rhombohedral CuCoO3 (#148) by HSE06 hybrid DFT -> electronic contribution to the dielectric constant 11.2, optical index n 3.35, birefringence δ 0.041, R (below E_g) 0.292, electronic polarizability volume 8.28 Å³ per formula unit
monoclinic BiIrO4 (#15) by HSE06 hybrid DFT -> electronic contribution to the dielectric constant 15.9, optical index n 3.99, birefringence δ 0.833, R (below E_g) 0.359, electronic polarizability volume 14.7 Å³ per formula unit